Computed values

r2SCAN + spin-orbit coupling gives electrons in the conduction band of ordered Hf<sub>0.5</sub>Ti<sub>0.5</sub>O<sub>2</sub> (space group I-4m2) a Seebeck coefficient at 300 K (doping 1e+18 per cm³) of -567 μV/K, a Seebeck coefficient at 300 K (doping 1e+19 per cm³) of -370 μV/K, a Seebeck coefficient at 300 K (doping 1e+20 per cm³) of -183 μV/K and a Seebeck coefficient at 300 K (doping 1e+21 per cm³) of -38 μV/K.

PBEsol+D3 predicts that B substituting for C (site 2 of 2) in 4H-SiC (space group P63mc) (1 in 16) (remark: doubtful) has a substitution energy of 2.01 eV.